Computed values

cubic ZnCu (Fd-3m, No. 227)
functional: SevenNet-0 (machine-learned potential)
volume of the conventional unit cell (Z = 16): 420.1 Å³

tetragonal Nb$_{3}$ON$_{2}$ (P4/mmm, No. 123)
functional: GGA-PBEsol
volume of the conventional unit cell (Z = 1): 74.50 Å³

trigonal SrSiI (P-3m1, No. 164)
functional: optB86b-vdW
volume of the conventional unit cell: 190.1 Å³
number of atoms in the cell: 6

triclinic TaW$_{4}$ (P-1, No. 2)
functional: GGA-PBEsol
volume of the conventional unit cell (5 atoms): 79.99 Å³
volume per atom: 16.00 Å³

antiperovskite Co$_{3}$InN
functional: GGA-PBEsol
volume of the conventional unit cell (Z = 1): 54.52 Å³

orthorhombic In$_{2}$AlN$_{3}$ (Immm, No. 71)
functional: GGA-PBEsol
volume of the conventional unit cell: 134.8 Å³
number of atoms in the cell: 12

YZn2SbO6 (R3)
functional: SevenNet-0 (machine-learned potential)
volume of the conventional unit cell (hexagonal axes): 370.1 Å³
number of formula units Z: 3
volume per atom: 12.34 Å³

wurtzite zinc(II) selenide
functional: GGA-PBEsol
volume of the conventional unit cell: 89.30 Å³
number of formula units Z: 2

magnesium metasilicate post-perovskite (Cmcm, No. 63)
functional: r²SCAN
volume of the conventional unit cell: 162.1 Å³
number of formula units Z: 4

cubic Nb$_{3}$Ir (Pm-3n, No. 223)
functional: DFT-LDA
volume of the conventional unit cell: 131.1 Å³
number of formula units Z: 2

cubic Zn$_{4}$SSe$_{3}$ (P-43m, No. 215)
functional: DFT-LDA
volume of the conventional unit cell: 165.3 Å³
number of formula units Z: 1

orthorhombic GaAlB$_{2}$Sb$_{4}$ (Pmm2, No. 25)
functional: r²SCAN
volume of the conventional unit cell: 187.0 Å³
number of formula units Z: 1
volume per atom: 23.37 Å³

monoclinic ordered Cs$_{1.5}$Rb$_{0.5}$AuP (Pm, No. 6)
functional: r²SCAN
volume of the conventional unit cell: 274.7 Å³
number of atoms in the cell: 8
volume per atom: 34.33 Å³

LiHfS2 (R3m)
functional: GGA-PBEsol
volume of the conventional unit cell (hexagonal axes): 401.8 Å³
number of formula units Z: 6

Fr2MoOBr5 (I4mm)
functional: HISS
volume of the conventional unit cell (18 atoms): 656.9 Å³

IrRh2Al3 (P4/mmm)
functional: GGA-PBEsol
volume of the conventional unit cell (6 atoms): 79.21 Å³